Simulation summary

crystal, symmetry, method, distance to the convex hull [meV per atom], cohesive energy (E_coh) [eV/atom], total density of states (TDOS) at E_F [per eV per atom], Sommerfeld parameter γ from the bare DOS at E_F [mJ/(mol K²)], density [g cm⁻³], spin-orbit-corrected formation energy per atom [eV/atom]
orthorhombic La2RuAu, Amm2, r2SCAN, 3, 4.97, 0.49, 4.60, 9.30, -0.581